InGa5NPSb4 (No. 25); HSE06; unit cell volume (12 atoms): 295.2 Å³
SnTe2 (No. 166); r²SCAN+D3(BJ); unit cell volume (hexagonal axes, 9 atoms): 286.2 Å³
Sc2AgAl (No. 123); r2SCAN; unit cell volume (Z = 1): 78.84 Å³
KScO2 (No. 194); PBEsol; unit cell volume (Z = 2): 107.8 Å³
perovskite YTiO3 (No. 62); r2SCAN; unit cell volume: 230.2 Å³; number of atoms in the cell: 20
RuCu (P-6m2); PET-MAD-S 1.6 (machine-learned potential); unit cell volume (2 atoms): 25.61 Å³; volume per atom: 12.80 Å³
In2Ti4O9 (No. 2); r²SCAN+rVV10; unit cell volume: 409.2 Å³; number of atoms in the cell: 30; volume per atom: 13.64 Å³
Sc3ZnB4 (No. 187); r2SCAN; unit cell volume (Z = 1): 100.1 Å³